First-principles data

Crystal; Space group; Case; Functional; Remark; Result; observed
TaCu2NaSe4; P-42m; -; HSE06; -; calculated Eg 2.45 eV; -
ScSbTe3; Pnma; (102) surface, ending in Sb (out of SbTe3) over Te, 2 Te (out of SbTe3), Sc and Te and, on the other side, ending in Te over SbTe (out of SbTe3), Te, Sb, Te, Sc, Sc, Te, Sb, 3 Te (out of SbTe3) and Sc; r2SCAN+rVV10; -; "surface energy averaged over both terminations 0.30 J m⁻²; energy of the lowest unoccupied surface state below the CBM 0.58 eV; mean direction-averaged surface stress (tensile positive) 0.2 N/m"; -
Ni5Au; P4/mmm; -; PET-OMat-S (machine-learned potential); -; "VRH shear modulus G 63.05 GPa; E_VRH 170.0 GPa; elastic stiffness c11 279.5 GPa; elastic stiffness c12 131.8 GPa; elastic stiffness c13 167.1 GPa; elastic stiffness c33 201.4 GPa"; -
GaSc3Y2N6(100); C2/m; 6.9 Å thick layer; vdW-DF-cx; -; surface ionization potential (IP) 2.74 eV; -
K4BaU3O12; Im-3m; -; r2SCAN + spin-orbit coupling; -; intrinsic thermopower at 900 K with a scattering rate proportional to the density of states 949 uV/K; -
Ni0.875Cr0.125O; Fm-3m; random alloy; r2SCAN+U; -; formation energy from the elements -1.27 eV/atom; -
CaMgGe; P-62m; holes; r2SCAN + spin-orbit coupling; The undoped crystal's own electrons and holes change the coefficient by 10 μV/K or more up to 10¹⁸ per cm³ at 300 K, up to 10¹⁹ at 600 K and up to 10²⁰ at 900 K, and the second set's often at heavier doping and lower temperature too. Those values, of which some even have their sign reversed, hang on the gap, and on giving electrons and holes the same relaxation time. r2SCAN usually makes a gap too narrow. HSE06 gives these bands a gap of 0.24 eV; "max. power factor/τ (Seebeck magnitude ≥ 100 μV/K, T = 300 K) 2.9 ×10¹⁰ W/(m K² s); max. power factor/τ (Seebeck magnitude ≥ 100 μV/K, T = 600 K) 13 ×10¹⁰ W/(m K² s)"; -
BiO2; P-1; Cr_Bi defect (6-fold site), 1 out of 12; HSE06; -; "calculated largest eigenvalue gap in the neighborhood of the Fermi level 2.067 eV; calculated HOMO-LUMO energy gap ΔEHL 2.067 eV; total spin magnetic moment of the cell 1 μ_B; max. atomic spin moment ms 1.141 μ_B"; undoped BiO2 (monoclinic, C2/c): optical gap = 2.0 eV (powder, UV-Vis diffuse reflectance)